First-principles data

formula; functional; shortest nearest-neighbor distance across the interface [Å]
orthorhombic Ag2BaSnSe4 (001) on a trigonal silica (01-11) substrate; r²SCAN+rVV10; 2.24